Computed values

Q: What does r2SCAN give for WFe₂P (I4̄2m)?
A: The D_calc is 10.65 g/cm^3, the cohesive energy of the solid is 5.32 eV/atom and the electronic density of states at the Fermi level N(E_F) is 0.64 per eV per atom.